Computed values

Compound & Space group & Case & Theory & Remark & Result \\
\hline
PbBiVO$_5$ & P$\bar{1}$ & - & r2SCAN & without LO-TO splitting & highest zone-center phonon 862 cm-1 \\
Ge$_3$AsP$_2$ & C2/m & at 300 K & r2SCAN+rVV10 & - & cubic forces at classical thermal displacements percent of harmonic 15; four phonon percent of heat carrying phonons scattering 6; tunnelling percent of conductivity 0.00 \\